DFT (r2SCAN) gives Ta4PbC2PS2 [P-6m2] a magnetic moment of 0.00 μB/formula unit.
DFT (r2SCAN) predicts that GdIrSi3 [I4mm] has a magnetic moment of 0.00 μB/formula unit.
DFT (r2SCAN) gives NiRh2 [Pnma] a magnetic moment of 2.20 μB/formula unit.
DFT (r2SCAN) predicts that Ti3Nb2Sb [P-3] has a magnetic moment of 0.00 μB/formula unit.